Calculated properties

With PBEsol, we obtain for K2VCl3F (space group No. 71) (FM) a volume of 22 Å^3/atom.

With r²SCAN, we obtain for ScZrPd14 (space group No. 123) a volume of 15 Å^3/atom.